Within r²SCAN, BaAu2GeS4 (C2221) is found to have a Vzz(Ba) of 7.05 ×10²¹ V/m², a quadrupole asymmetry parameter for barium of 0.21, an abs(CQ) for Ba of 40.2 MHz, a Ba NQR frequency ν_NQR (highest line) of 20.2 MHz and a Vzz(Ge) of 1.02 ×10²¹ V/m².
Sr2ZnGaN (P21/m) was studied in r²SCAN, where its Vzz(Zn) equals -14.4 ×10²¹ V/m², its quadrupole asymmetry parameter for zinc equals 0.51, its abs(CQ) for Zn equals 42.4 MHz, its Zn NQR frequency ν_NQR (highest line) equals 12.2 MHz, its Vzz(Ga) equals -11.3 ×10²¹ V/m² and its quadrupole asymmetry parameter for gallium equals 0.19.
CaMg2Ge2 (calcium magnesium germanide) (P4/nmm) was studied in r²SCAN, where its Vzz(Ca) equals 0.85 ×10²¹ V/m², its quadrupole asymmetry parameter for calcium equals 0.00, its abs(CQ) for Ca equals 0.835 MHz and its Ca NQR frequency ν_NQR (highest line) equals 0.179 MHz.
Y4Co7Sn6 (Im-3m) was studied in r²SCAN, where its Vzz(Y) equals 8.55 ×10²¹ V/m², its quadrupole asymmetry parameter for yttrium equals 0.11, its Vzz(Sn) equals 10.7 ×10²¹ V/m² and its quadrupole asymmetry parameter for tin equals 0.06.